Simulation summary

formula	symmetry	system	theory	remark	defect formation enthalpy with the Fermi energy at midgap [eV]
BiSe2	C2/m	H at an interstitial site (H(i)), in the growth that favours it most	r²SCAN+rVV10 with HSE06 band edges	-	0.94
LaTaO4	Cmc21	interstitial H, in the growth that favours it most	r²SCAN with HSE06 band edges	The perfect crystal gains by a distortion that a defect or a carrier set off in another calculation, so it is probably unstable at 0 K, and these numbers are for the undistorted form	0.38
MgGe2O5	P-1	vacancy on the Mg sublattice (V(Mg)), in the growth that favours it most	r²SCAN with HSE06 band edges	-	2.73
W3Te2Se4	P-6m2	Se on W's site, site 1a at 0 0 0, in the growth that favours it most	r²SCAN+rVV10 with HSE06 band edges	-	3.80
Sr3ScP3	P2_1/c	substitutional Zr on the Sc site (Zr(Sc)), in the growth that favours it most	r²SCAN+rVV10 with HSE06 band edges	-	0.25
SrY2S4	Pnma	substitutional Cl on the S site (Cl(S)), site 4c at 0.48 0.25 0.28, in the growth that favours it most	r²SCAN with HSE06 band edges	-	-0.80
MgGa2SiAs4	I-42m	antisite Si on the Ga sublattice (Si(Ga)), in the growth that favours it most	r²SCAN with HSE06 band edges	-	0.35
hexagonal InGaO3	P63/mmc	Mg on In's site, in the growth that favours it most	r²SCAN with HSE06 band edges	-	1.58
La2MgGeO6	R-3	antisite La on the Mg sublattice (La(Mg)), in the growth that favours it most	r²SCAN with HSE06 band edges	-	3.79
Bi4O7	P-1	substitutional F on the O site (F(O)), site 2i at 0.29 0.05 0.44, in equilibrium with the phases into which the crystal would decompose	r²SCAN with HSE06 band edges	-	0.26
Sr3Sc2O6	I4/mmm	O interstitial (O(i)), in the growth that favours it most	r²SCAN with HSE06 band edges	further charges may be stable	-0.64
Nb2NiRuSn2	I-42d	vacancy on the Sn sublattice (V(Sn)), in the growth that favours it most	r²SCAN with HSE06 band edges	further charges may be stable	4.24
Ge4Se9	Pca2_1	H at an interstitial site (H(i)), in the growth that favours it most	r²SCAN+rVV10 with HSE06 band edges	-	1.42
Ag2InGaTe4	I-4	antisite Ag on the In sublattice (Ag(In)), in the growth that favours it most	r²SCAN+rVV10 with HSE06 band edges	further charges may be stable	0.70
KSrCoH6	F-43m	substitutional Ca on the K site (Ca(K)), in equilibrium with the phases into which the crystal would decompose	r²SCAN with HSE06 band edges	further charges may be stable	-1.58
InGa2As3	Cc	substitutional Sn on the In site (Sn(In)), in the growth that favours it most	r²SCAN+rVV10 with HSE06 band edges	-	0.04
CuInGeSe4	I-4	Sn on In's site, in the growth that favours it most	r²SCAN+rVV10 with HSE06 band edges	-	0.61
Mg2(BO3)F	Pnma	substitutional Li on the Mg site (Li(Mg)), site 4c at 0.13 0.25 0.57, in the growth that favours it most	r²SCAN with HSE06 band edges	further charges may be stable	-0.67
InAsS3	Pnma	In vacancy, in the growth that favours it most	r²SCAN+rVV10 with HSE06 band edges	further charges may be stable	1.21
monoclinic HfO2	P21/c	Br on O's site, site 4e at 0.43 0.17 0.66, in the growth that favours it most	r²SCAN with HSE06 band edges	-	2.21
BaCa5Te6	C2/m	vacancy on the Ba sublattice (V(Ba)), in the growth that favours it most	r²SCAN+rVV10 with HSE06 band edges	-	0.60
TlTaS3	Pnma	substitutional vanadium on the Ta site, in the growth that favours it most	r²SCAN with HSE06 band edges	further charges may be stable	0.57
In2TeSe4	I4/m	antisite In on the Se sublattice (In(Se)), in the growth that favours it most	r²SCAN+rVV10 with HSE06 band edges	-	2.84
HfS2	Fd-3m	substitutional Ta on the Hf site (Ta(Hf)), in the growth that favours it most	r²SCAN with HSE06 band edges	further charges may be stable	-0.17